formula & space group & method & reflectivity for light of wavelength 450 nm [%] & reflectivity for light of wavelength 550 nm [%] & reflectivity for light of wavelength 633 nm [%] & reflectivity for light of wavelength 650 nm [%] \\
\hline
HfZrZn & Fmmm & DFT (r2SCAN) & 56 & 57 & 61 & 61 \\
La₄Ru₂Ag₅ & P2/m & DFT (r2SCAN) & 51 & 54 & 55 & 55 \\
LaRhPtSn₂ & P4/nmm & DFT (r2SCAN) & 42 & 51 & 54 & 53 \\
Nb₄SnB₂As & P-6m2 & DFT (r2SCAN) & 47 & 47 & 53 & 53 \\
Ca₂Pd₃AuAs₄ & P-4m2 & DFT (r2SCAN) & 32 & 46 & 59 & 62 \\
La₃MgAl₈ & R3m & DFT (r2SCAN) & 65 & 67 & 67 & 67 \\
TiNbGe & P4/nmm & DFT (r2SCAN) & 53 & 50 & 52 & 53 \\
Mg₂RhPt & Fm-3m & DFT (r2SCAN) & 51 & 65 & 66 & 66 \\
TiFeNiIr & Pmmm & DFT (r2SCAN) & 65 & 67 & 64 & 63 \\
TiPd₂Au₆ & C2/m & DFT (r2SCAN) & 64 & 70 & 67 & 67 \\
Ac2IrTe & R-3m & r²SCAN+rVV10 & 40 & 31 & 40 & 40 \\
La2Pt6AlSi & Pmmn & DFT (r2SCAN) & 49 & 52 & 55 & 55 \\
NiPdGe₂ & Pmc2₁ & DFT (r2SCAN) & 53 & 56 & 56 & 56 \\
LaAsSe & Cmce & r²SCAN+rVV10 & 36 & 34 & 38 & 38 \\
Ac2Rh2I & P-6m2 & r²SCAN+rVV10 & 47 & 49 & 51 & 50 \\
Ni₂IrSn₄ & C2/m & DFT (r2SCAN) & 46 & 51 & 52 & 52 \\